Computed values

compound  space group  case  functional  remark  result  lab value
monoclinic Sc6Ge2BiTe3  C2/m  -  r2SCAN  -  electronic density of states at the Fermi level N(EF) 0.25 per eV per atom  -
monoclinic InAl3P2As2(0 1 0) surface  Cm  slab thickness = 4.0 Å  HSE06  -  γ_surf 0.6 J/m²  -
LaHf2NbC2N2  R-3m  -  r2SCAN  -  compression modulus 233 GPa  -
monoclinic Rb2ScF5  C2/m  -  r2SCAN  -  dNN(Sc–F) 1.97 angstrom; dNN(Rb–F) 2.79 angstrom  -
BeS  Pnma  -  rev-vdW-DF2  -  density 2.22 g/cm3; ΔE vs. competing phases 125 meV atom⁻¹  BeS (cubic, F-43m): density = 2.36 g/cm³ (298 K)
LaY2Ga  P4/mmm  -  r2SCAN  -  colour parameter L* 79; redness (a*) 1; b* -5; CIELAB chroma 5  -
monoclinic C2ZnN2S2  P21/c  -  r²SCAN+D3(BJ)  -  density 2.446 g/cm3; mean nearest-neighbour distance 1.408 angstrom; a-axis length 5.334 angstrom; unit-cell parameter b 3.768 angstrom; cell length c 12.29 angstrom; conventional-cell β 94.15 degrees  -
Sr3VPO8  R-3m  random mixed crystal  HSE06  -  calculated Eg^SOC 5.39 eV  -
rhombohedral LaScCS  R3m  -  r2SCAN  -  E_f -1.4 eV atom⁻¹  -
tetragonal CaSc4Rh5  P4/mmm  -  r2SCAN  -  450 nm reflectance 27 %; 550 nm reflectance 51 %; 633 nm reflectance 61 %; 650 nm reflectance 62 %  -
hexagonal La5Sb3  P63/mcm  -  r2SCAN  the magnetic order is undecided  maximum on-site magnetic moment 0.30 μ_B; μ_0M_s 0.08 T; magnitude of the spin polarisation P at the Fermi energy 16 %; energy gain of the FM state over the most stable alternative spin configuration 2 meV per magnetic atom  -
defect chalcopyrite ZnGa2S4  I-4  Ga_i, in the growth environment that most promotes this defect  r²SCAN with HSE06 band edges  -  formation energy E_f of the defect with charge +1 for a Fermi level at the top of the valence band 0.60 eV; formation energy E_f of the defect with charge 0 for a Fermi level at the top of the valence band 3.68 eV; formation energy E_f of the defect with charge -1 for a Fermi level at the top of the valence band 6.93 eV  -
tetragonal LiSrN  P42/mmc  -  r2SCAN  -  high-frequency dielectric constant 5.85; ionic dielectric constant 6.56; optical index n 2.42; optical birefringence 0.227; reflectance R (hν < Eg) 0.172; αe 7.96 Å³ per formula unit  -
amorphous N18.18O45.45Si36.36  -  H_N, averaged over sites  HSE06  this method missed its lab check in oxides; a learned potential made the glass; HSE06 spreads holes too much in silica  vertical trap level above the valence band edge for q = +2 → +1 3.89 eV; vertical charge transition level below the CBM, charge +2 to +1 1.53 eV; vertical trap level above the valence band edge for q = +1 → 0 4.10 eV; vertical charge transition level below the CBM, charge +1 to 0 1.26 eV  -
orthorhombic TaMoNi6  Pmm2  -  r2SCAN  -  Vzz(Ta) 7.81 ×10²¹ V/m²; electric field gradient asymmetry η at the tantalum nucleus 0.07; magnitude of CQ(Ta) 599 MHz; maximum tantalum nuclear quadrupole resonance (NQR) frequency 128 MHz; Vzz(Mo) -3.08 ×10²¹ V/m²; electric field gradient asymmetry η at the molybdenum nucleus 0.87  -
triclinic MoSn15Ge8Si7As  P1  -  r²SCANh  the magnetic order is undecided  net magnetization 0.0 μB/atom  -
monoclinic Ag2HgGeS4(0 1 0) surface  Pc  top layer 2 S, then AgHg, from the bulk band edges  HSE06  -  surface ionization energy 6.4 eV  -
tetragonal CaMnGa3  I-4m2  -  r2SCAN  -  ρ × λ (worst axis) 110 ×10⁻¹⁶ Ω m²  -
YZn5  P6/mmm  -  r2SCAN  without LO-TO splitting  highest-frequency Γ mode without LO–TO splitting 248 1/cm  -
monoclinic WMoSiGe3  Cm  -  PBEsol  -  electrical resistivity at 300 K 27 micro-ohm cm  -
DyThNi3P3O  P4/nmm  -  r2SCAN  4f levels left out  calculated band gap 0.0 eV  -
tetragonal MgTaCu2  P4/mmm  constrained to the MgTaRu2 lattice  HSE06  -  softest optical mode frequency at q = 0 (negative if unstable) 140.9 1/cm  -
triclinic C20H24Cd2Cl4N2O4  P-1  -  r²SCAN with spin–orbit coupling  -  spin splitting of the valence band 0.00 meV; linear spin-splitting coefficient for holes 0.00 eV Å; conduction-band spin splitting 0.00 meV; k-linear conduction-band spin-splitting coefficient 0.00 eV Å  -
trigonal BaCa2MgSi2O8  P-3  gap: HSE06, wavelength: 193, thickness: 500  r²SCAN with independent particles and HSE06's gap, at long wavelengths  -  n(0) (IPA) 1.74; IPA birefringence Δn(0) in the static limit 0.029  -
CrNbTe4  P2/m  -  r²SCAN+rVV10  -  ρ × λ (worst axis) 567 ×10⁻¹⁶ Ω m²  -
orthorhombic Sc2Fe5C4  Fmmm  -  r2SCAN  -  mean-field critical temperature 619 K; θCW 309 K; magnon bandwidth W 417 meV  -
cubic BaSrNiWO6  F-43m  -  r²SCAN+U  -  G-modulus 81 GPa; modulus of elasticity in tension 205 GPa  -
monoclinic Dy4Ni2InGe4  C2/m  -  r2SCAN  -  450 nm reflectance 47 %; 550 nm reflectance 50 %; 633 nm reflectance 51 %; 650 nm reflectance 51 %  -
orthorhombic KBaPO4  Pnma  p-type conduction  r²SCAN with spin–orbit coupling  The holes are so heavy that they may hop rather than move in bands, which the calculation assumes  thermopower at 300 K for a doping level of 1e+18 cm⁻³ 770 μV K⁻¹; thermopower at 300 K for a doping level of 1e+19 cm⁻³ 572 μV K⁻¹; thermopower at 300 K for a doping level of 1e+20 cm⁻³ 374 μV K⁻¹; thermopower at 300 K for a doping level of 1e+21 cm⁻³ 182 μV K⁻¹  -
cubic Ti4C3N  Pm-3m  temperature: 600 K  r2SCAN  -  phonon frequency at which cumulative κ_lat reaches 50% of the total 167 1/cm; phonon frequency at which cumulative κ_lat reaches 90% of the total 412 1/cm  -
tetragonal ScMnCoB2  I-4m2  -  r2SCAN  -  Vzz(B) 0.37 ×10²¹ V/m²; electric field gradient asymmetry η at the boron nucleus 0.33; magnitude of CQ(B) 0.365 MHz; maximum boron nuclear quadrupole resonance (NQR) frequency 0.186 MHz  -
cubic Hf3Pd4Ge  Im-3m  -  r²SCAN-L  -  density 12.05 g/cm3  -